Simulation summary

Within HSE06, VZnOF5 in I4mm is found to have a calculated Eg (direct) of 4.50 eV.

Within r2SCAN, intermetallic Ba3Ag2Sn2 in C2/m is found to have an E_form of -0.56 eV per atom.

intermetallic Ru2FeNiAl4 in P4mm was studied in BLYP+SOC, where its net magnetization equals 0.11 μB per atom.

HfRu(111) grown on Sb2Se3(100) was studied in r2SCAN+rVV10, where its minimum atom–atom distance between film and substrate equals 2.48 Å and its interface dipole equals -0.99 eV.

Th4Si3S in Cmmm was studied in r2SCAN, where its volume per atom equals 26.8 Å3/atom.

barium lead zirconium oxide (BaPbZr2O6) in Pmm2 was studied in r2SCAN, where its electron effective mass equals 0.71 m₀.

CdSr2SiF2 in P6_3/mmc was studied in r2SCAN, where its modulus of rigidity (G) equals 34 GPa and its tensile modulus equals 85 GPa.

zirconium selenide (Zr2Se) in Pnnm was studied in r2SCAN, where its average Zr Bader charge equals 0.78 e and its average Se Bader charge equals -1.56 e.

A fluorine atom occupying an oxygen lattice site in lithium indium molybdenum oxide (LiInMo3O8) in P3m1 (3d site at (0.16, 0.84, 0.78), at the chemical potential limit giving the lowest defect formation energy) was studied in r2SCAN with HSE06 band edges (remark: further charges may be stable), where its formation energy for EF in the middle of the band gap equals 0.31 eV.

chalcopyrite silver aluminum selenide was studied in HSE06, where its ε∞ equals 5.82, its refr. index equals 2.41, its double refraction equals 0.058, its reflectance R (hν < Eg) equals 0.171 and its electronic dipole polarizability equals 14.5 Å³ per formula unit. Experimentally, AgAlSe2 (I-42d) has a refractive index of 2.47 (chalcopyrite).

Sulfur on the bismuth site in Bi2TeS2 in R3m (3a site (0, 0, 0), most favorable growth conditions for the defect) was studied in r2SCAN+rVV10 with HSE06 band edges, where its E_form at the VBM (q = +1) equals 0.78 eV, its E_form at the VBM (q = 0) equals 1.48 eV and its E_form at the VBM (q = -1) equals 2.19 eV.

Within PBEsol, Cd4SSeTe2 in R3m is found to have an E_form of -0.46 eV per atom.

A fluorine atom occupying a selenium lattice site in AlSiSe3 in P-31m was studied in r2SCAN+rVV10 with HSE06 band edges (remark: further charges may be stable), where its zero-phonon line for hole capture in charge state -1 equals 1.29 eV, its relaxation energy E_rel (hole capture, initial charge -1) equals 0.56 eV, its mean phonon energy ħω for hole capture at q = -1 equals 24 meV, its HR factor S, lower limit (h⁺ capture, charge state -1) equals 23.5, its classical barrier ΔEb for non-radiative hole capture in the -1 charge state equals 0.24 eV and its peak photon energy emitted if hole capture by the -1 charge state is radiative equals 0.73 eV.

NbZr3O3NS4 in P2_1 was studied in r2SCAN, where its calculated electronic band gap equals 2.07 eV.

Within TM, ZrNiAuSi2 in I-4m2 (on the lattice of ZrNiCuSi2) is found to have a near-Fermi-level density of states (DOS, window half-width ≈ 0.2 eV) of 0.328 states/eV per atom.

Within HSE06, bismuth ruthenium oxide (BiRuO4) in C2/c is found to have a maximum local magnetic moment of 1.51 Bohr magnetons and a saturation magnetisation μ_0M_s of 0.00 T.